Calculated properties

ZnCs2Ge3S8 (#14) by MS2 (remark: it relaxed far from the starting structure) → heat of formation -0.82 eV/atom
Ga2Ag2Te3Se (#5), interstitial H atom by HSE06 → transition level (+1/-1) above E_v 0.82 eV, transition level (+1/-1) below E_c 0.44 eV
Ag3K2RbP2 (#166) by r2SCAN+rVV10 → heat of formation -0.40 eV/atom
CaCs2F4 (#139) by r2SCAN → basal-plane hole effective mass 3.3 m_e, hole effective mass along [001] 18 m_e
C25H25BrO5 (#1) by r2SCAN+rVV10 → effective mass of electrons at an angle of 10° to the crystallographic b axis 28 m_e
TiSmO3Cl(100) slab (#12), O-terminated, with TiCl beneath, from the bulk band edges by HSE06 (remark: 4f levels left out) → CBM depth below vacuum 3.59 eV
Al4HfC4 (#186), temperature: 300 by r2SCAN → c-axis lattice thermal conductivity at 300 K from the Boltzmann transport equation with r2SCAN 7.71 W/(m K)
Rb2HI (P4/mmm) by LDA (remark: doubtful: the cell and its end members may not have kept one structure) → formation energy referenced to the Fm-3m phases of RbI and RbH 122.2 meV/atom